* BaPtSi (space group P2<sub>1</sub>3): r2SCAN absorption of a small sphere in water (400 to 700 nm) 16 μm²/μm³, absorption of a small sphere in water (700 to 1350 nm) 5.7 μm²/μm³